First-principles data

Y2CoNi9 in Pmma / r2SCAN meta-GGA / volume of the conventional unit cell (Z = 2) 319.4 Å³
MgHBr in R-3m / r2SCAN meta-GGA / volume of the conventional unit cell (hexagonal axes, Z = 6) 335.9 Å³ / volume per atom 18.66 Å³
2H-tungsten diselenide in P63/mmc / GFN1-xTB (tight binding) / volume of the conventional unit cell (Z = 2) 113.1 Å³ / volume per atom 18.85 Å³
TaAuSbS5 in P-1 / r2SCAN+rVV10 / volume of the conventional unit cell (Z = 8) 1498 Å³ / volume per atom 23.41 Å³
CdNi4Nd in F-43m / r2SCAN meta-GGA / volume of the conventional unit cell (24 atoms) 352.6 Å³
RhW in P-1 / MACE-MPA-0 (machine-learned potential) / volume of the conventional unit cell 59.55 Å³ / number of atoms in the cell 4
KH in Fm-3m / PET-OMATPES (a learned potential that was trained on r2SCAN), at its own relaxed structure and not DFT's / volume of the conventional unit cell 181.4 Å³ / number of atoms in the cell 8
Sn2AuPd in P-3m1 / MACE-MPA-0 (machine-learned potential) / volume of the conventional unit cell (Z = 1) 88.53 Å³
SnAl2SrBa2S9 in P-3m1 / DFT (PBEsol) / volume of the conventional unit cell 333.8 Å³ / number of atoms in the cell 15
BiSnCu in F-43m / PET-OMat-S (machine-learned potential) / volume of the conventional unit cell 301.2 Å³ / number of formula units Z 4 / volume per atom 25.10 Å³
SnPb5STeSe4 in Cm / DFT (PBEsol) / volume of the conventional unit cell (24 atoms) 679.8 Å³
BiYO4 in I41/amd / r2SCAN meta-GGA / volume of the conventional unit cell (Z = 4) 301.7 Å³
RhPt2Zn in Cmmm / r2SCAN+SOC / volume of the conventional unit cell 114.8 Å³ / number of formula units Z 2 / volume per atom 14.35 Å³
PtMn3 in Pm-3n / DFT (PBEsol) (remark: not the ground state) / volume of the conventional unit cell 94.05 Å³ / number of formula units Z 2
InYBa3Sb4 in P21/c / r2SCAN meta-GGA / volume of the conventional unit cell (36 atoms) 1464 Å³
half-Heusler NiTbSb / MACE-MPA-0 (machine-learned potential) / volume of the conventional unit cell 259.7 Å³ / number of atoms in the cell 12